HSE06+SOC gives n-type carriers in rhombohedral GaAlSb2 (R3m) a Seebeck coefficient at 900 K (doping 1e+18 per cm³) of -461 μV/K, a Seebeck coefficient at 900 K (doping 1e+19 per cm³) of -298 μV/K and a Seebeck coefficient at 900 K (doping 1e+20 per cm³) of -183 μV/K.